Computed values

ordered Hf0.5Zr0.5O2 (space group Pc), Al dopant on a Zr site adjacent to an Al dopant on a Zr site, an ordered alloy by HSE06 → magnetic moment (q = -2) 0 μ_B
A-type La2O3, N dopant on an O site adjacent to a N dopant on an O site by HSE06 (remark: a level of N_O–N_O may be missing) → magnetic moment (q = +3) 1 μ_B, magnetic moment (q = +2) 2 μ_B, magnetic moment (q = -2) 0 μ_B
alpha-Al2O3 (space group R-3c), Mg on Al's site next to N on O's site by HSE06 → magnetic moment (q = +3) 1 μ_B, magnetic moment (q = +2) 0 μ_B, magnetic moment (q = +1) 1 μ_B, magnetic moment (q = 0) 2 μ_B, magnetic moment (q = -1) 1 μ_B
bixbyite Y2O3, Y-site vacancy adjacent to a Ca dopant on an Y site by HSE06 (remark: Ca_Y–v_Y(+2) can rearrange into a lower defect; the host may rearrange around Ca_Y–v_Y(+2)) → magnetic moment (q = +2) 4 μ_B
antiferrodistortive SrTiO3, Nb dopant on a Ti site adjacent to a La dopant on a Sr site by HSE06 (remark: sensitive to the host's soft mode; the perfect host can distort, which the reference lacks) → magnetic moment (q = +2) 0 μ_B
Ge-I, F in an interstitial position adjacent to a lattice vacancy by HSE06 → magnetic moment (q = +1) 0 μ_B, magnetic moment (q = 0) 1 μ_B, magnetic moment (q = -2) 1 μ_B, magnetic moment (q = -3) 0 μ_B
InGaZnO4 (space group P2/m), Sn on Ga's site next to a vacancy of In, an ordered alloy by HSE06 (remark: Sn_Ga–v_In(-2) can rearrange into a lower defect; Sn_Ga–v_In can rearrange into a lower defect) → magnetic moment (q = -2) 0 μ_B
2H-MoS2, N dopant on a S site adjacent to a F dopant on a S site by HSE06 → magnetic moment (q = 0) 0 μ_B, magnetic moment (q = -1) 1 μ_B